DFT results

CsCo2Se3 in Cmcm, no. 63 was studied in r²SCAN+rVV10, where its electronic DOS at the Fermi energy equals 0.19 per eV per atom.
Within r²SCAN+rVV10, IrTeSe4 in C2/m, no. 12 is found to have a Drude plasma frequency of 3.31 eV, a root-mean-square Fermi velocity of 5.22 ×10⁵ m/s, a ρ0λ product of 24.1 ×10⁻¹⁶ Ω m², a smallest intraband plasma frequency of 3.03 eV, a plasma frequency along the direction where it is highest of 3.79 eV and a ρλ product along the best axis of 18.5 ×10⁻¹⁶ Ω m².
Within r²SCAN+U+rVV10 shifted to the HSE06 gap, MoCl5 in P-1, no. 2 is found to have an index of refraction at 63° to the a-axis for a wavelength of 589 nm of 2.36, an index of refraction at 42° to the a-axis for a wavelength of 589 nm of 2.56 and a principal refractive index at 589 nm (28° from b) of 3.17.
Within LAK, Nb2Fe in I4/mcm, no. 140 is found to have a density of electronic states g(E) within roughly 0.4 eV on either side of the Fermi level of 1.051 states/eV per atom.
Within r²SCAN, Li2Mg3Ir2Al in P-4m2, no. 115 is found to have a N_5d(EF) of Ir in states/(eV·Ir atom) of 0.35 and a N_3p(EF) of Al in states/(eV·Al atom) of 0.45.
Within r²SCAN+rVV10, Mo(110) on MoC(10−11) (tungsten carbide structure) is found to have a reversible work per unit area to separate the interface into two free surfaces of 4.62 J m⁻², a min(W_sep, 2γ_metal) of 4.62 J m⁻², a wetting angle of 68 deg and an interfacial distance of 2.12 Å.
Within r²SCAN+rVV10 shifted to the HSE06 gap, KTl2TmCl6 in R-3, no. 148 (remark: 4f levels left out) is found to have an absorption threshold for vertical transitions at α = 1 μm⁻¹ of 5.20 eV, a computed optical absorption onset relative to Eg of 0.11 eV, an absorption threshold for vertical transitions at α = 10 μm⁻¹ of 5.50 eV, a direct absorption coefficient at 589 nm of 0.00 per μm and a photovoltaic efficiency limit of a 0.5 μm film from direct optical transitions of 0.0 %.
Within r²SCAN, Pt3Ga in P4/mbm, no. 127 is found to have a 5d orbital population per Pt atom (occupied states) of 8.9, an EF-referenced center of mass of the occupied Pt 5d partial DOS of -3.40 eV, a 4s orbital population per Ga atom (occupied states) of 1.2, an EF-referenced center of mass of the occupied Ga 4s partial DOS of -7.20 eV, a 4p orbital population per Ga atom (occupied states) of 2.1 and an EF-referenced center of mass of the occupied Ga 4p partial DOS of -4.91 eV.
antiperovskite Y3TlC in Pm-3m, no. 221 was studied in PET-OMat-S (machine-learned potential), where its Voigt–Reuss–Hill shear modulus equals 63.86 GPa, its Young's modulus (Voigt–Reuss–Hill average) equals 149.5 GPa, its C11 equals 167.5 GPa, its C12 equals 29.83 GPa, its C44 equals 60.73 GPa and its VRH Poisson's ratio equals 0.171.
The V_F defect in ZrF4 in P2_1/c, no. 14 (site 4e at 0.14 0.66 0.52, in the growth that favours it most) was studied in r²SCAN with HSE06 band edges, where its defect formation enthalpy with the Fermi energy at midgap equals -2.39 eV.
Within r²SCAN+U, BaVF5 in P2_12_12_1, no. 19 is found to have a 5p orbital population per Ba atom (occupied states) of 6.0, a band center ε_5p − E_VBM of occupied Ba states of -11.55 eV, a 3d orbital population per V atom (occupied states) of 2.9, a band center ε_3d − E_VBM of occupied V states of -2.35 eV, a 2p orbital population per F atom (occupied states) of 5.7 and a band center ε_2p − E_VBM of occupied F states of -4.64 eV.
Within r²SCAN+rVV10, CaLaBr4 in C2/c is found to have a formation energy per atom of -2.2 eV/atom.